First-principles data

Ca-Cd-Ru-Zn compound CaCdRuZn3 [R3m]; optPBE-vdW; conventional cell volume (hexagonal axes) 323.4 Å³; number of formula units Z 3; volume per atom 17.97 Å³
rock-salt GaN [Fm-3m]; LDA; volume of the conventional unit cell 73.32 Å³; number of atoms in the cell 8
Ti3SnB4 [P-6m2]; r2SCAN; volume of the conventional unit cell (Z = 1) 89.20 Å³; volume per atom 11.15 Å³
CaB6 [Pm-3m]; PET-OMat-S+D3(BJ) (machine-learned potential); unit cell volume (Z = 1) 69.51 Å³
TaNbW2 [P2/m]; PET-MAD-S 1.6 (machine-learned potential); volume of the conventional unit cell 67.52 Å³; number of formula units Z 1
LiNaSb2O4 [P-1]; r2SCAN; cell volume V 265.4 Å³; number of formula units Z 2
Ti3Mn5Ca5Sr3O24 [P1]; r2SCAN+U; unit cell volume (Z = 1) 436.8 Å³
strontium phosphide (Sr3P4) [Fdd2]; r2SCAN; volume of the conventional unit cell (Z = 8) 1463 Å³
barium strontium oxide (BaSr3O4) [Amm2]; MACE-MPA-0 (machine-learned potential); cell volume V (16 atoms) 400.4 Å³
tungsten molybdenum sulfide (WMoS4) [P-6m2]; r2SCAN+rVV10; unit cell volume 108.5 Å³; number of formula units Z 1
Pt-Cu-Zn compound Pt3Cu2Zn3 [Immm]; PBEsol; unit-cell volume 214.3 Å³; number of formula units Z 2
barium bismuth oxide (Ba2Bi2O5) [P21/c]; HSE06; cell volume (Z = 2) 344.2 Å³; volume per atom 19.12 Å³
Mg2OsC6N6 [P-31m]; r2SCAN+rVV10; unit cell volume (15 atoms) 206.4 Å³; volume per atom 13.76 Å³
ZrSi2CGe2 [Imm2]; PET-OMat-S (machine-learned potential); unit cell volume 226.5 Å³; number of formula units Z 2; volume per atom 18.88 Å³
silver gallium tin oxide (AgGaSn2O6) [R3]; PBE; unit cell volume (hexagonal axes, 30 atoms) 370.9 Å³; volume per atom 12.36 Å³
SrB4O7 [Pmn21]; PBE; unit cell volume 206.9 Å³; number of formula units Z 2
O3-type CoNaO2; PET-OMAD-S (machine-learned potential); volume of the unit cell (hexagonal axes, 12 atoms) 111.6 Å³
Ga3AlAs3Sb [R3m]; LDA; volume of the unit cell (hexagonal axes) 567.1 Å³; number of formula units Z 3
Nb-Mo-W compound Nb8MoW [P-1]; r2SCAN; unit cell volume 174.9 Å³; number of formula units Z 1; volume per atom 17.49 Å³
calcium barium oxide (CaBa3O8) [R-3]; PBE; cell volume V (hexagonal axes) 648.5 Å³; number of atoms in the cell 36; volume per atom 18.01 Å³
NpZn3 [Pm-3m]; optPBE-vdW (remark: not the ground state); volume of the unit cell (4 atoms) 80.71 Å³
Sr3As8Te3 [P21/m]; r2SCAN+rVV10; cell volume V 1644 Å³; number of atoms in the cell 56
Ir3Ge7-type Mo3Sb7; BEEF-vdW; unit cell volume 915.2 Å³; number of formula units Z 4
Ca3PSb [Pmm2]; PBEsol; volume of the conventional unit cell (5 atoms) 168.3 Å³
V-Ru-Pd compound V8Ru3Pd [P4/mmm]; r2SCAN (remark: doubtful); unit cell volume 161.5 Å³; number of formula units Z 1
Cd2Ca6As2S5 [R-3m]; r2SCAN; unit-cell volume (hexagonal axes) 1063 Å³; number of atoms in the cell 45
CaAg5Al2 [Immm]; r2SCAN; volume of the unit cell (Z = 2) 313.9 Å³; volume per atom 19.62 Å³
GeIn4STe6 [P-3m1]; rVV10; unit cell volume (12 atoms) 366.6 Å³
MgCd5S6 [P3m1]; PET-OMAD-S+D3(BJ) (machine-learned potential); cell volume V (12 atoms) 284.1 Å³
Ru2CoNi2 [C2/m]; HSE06 (remark: doubtful: the cell isn't fully relaxed); unit cell volume (Z = 2) 128.2 Å³
BiSbTe3 [R3m]; r2SCAN+rVV10; cell volume V (hexagonal axes, 15 atoms) 511.5 Å³
trigonal Se [P3221]; LDA (remark: doubtful: it relaxed to a cell whose proportions differ from the given one's by over 8%); unit cell volume (3 atoms) 68.75 Å³